DFT results

TiFe₆Ge₆ (P6/mmm) by TPSS (remark: other calculations of this phase find no net moment) -> net moment m per formula unit 12.31 μB
Ca₄Eu₂Mg₃ (I4/mcm) by DFT-PBE -> net moment m per formula unit 15.61 μB
Cs₂PbI₂Br₂ (I4/mmm) by HSE06+D3 -> net moment m per formula unit 0.00 μB
CrB-type ScSi (Cmcm) by DFT-r2SCAN -> net moment m per formula unit 0.00 μB